First-principles data

Calculations on SrVO₃ in P4/mbm with G₀W₀@HSE06 yield a G0W0/HSE06 lowest spin-allowed direct bandgap of 1.53 eV, an exchange splitting of the conduction band minimum from G0W0 on top of HSE06 of 0.00 eV, an E_g (G0W0/HSE06) of 1.53 eV and a VBM exchange splitting ΔE_ex (G₀W₀/HSE06) of 0.00 eV.